- ZrSnGe (C2/m, No. 12): GGA-PBEsol total magnetic moment per formula unit 0.00 μ_B